Simulation summary

Compound	Space group	System	Theory	Result
Na3OCl	Pm-3m	+1.5% biaxial strain in the (001) plane	GGA-PBEsol	lowest ω_opt(Γ) (< 0 if imaginary) 61.67 cm⁻¹
ThZr3ICl3	Pm	-	optB86b-vdW	E_exf 16.4 meV/Å^2
TiSbSe2Te2	Pm	nanosheet, 1 layer	PBE+D3(BJ)	cleavage energy 0.46 J/m^2
Li2TaNbO6	R-3	-	GGA-PBEsol	average ε∞ 5.906; static refractive index n(0) averaged over directions 2.430; birefringence Δn (ne − no) 0.110